{"formula": "ScOCl", "sg": "Pmmn, no. 59", "case": "300 K", "xc": "r2SCAN+rVV10", "cubic anharmonicity of the forces at classical thermal amplitudes as a percentage of the harmonic term": 15, "percentage contribution of four-phonon processes to the scattering of heat-carrying phonons": 24, "off-diagonal contribution to lattice thermal conductivity in percent": 2}
{"formula": "nickel cobalt sulfide Ni2Co3S8", "sg": "P6_3mc, no. 186", "xc": "r²SCAN", "elastic shear modulus [GPa]": 48.6, "Young's modulus E [GPa]": 127, "ν": 0.30, "theoretical density [g cm⁻³]": 4.71, "inverse volume compressibility [GPa]": 107, "universal anisotropy index A^U": 0.15}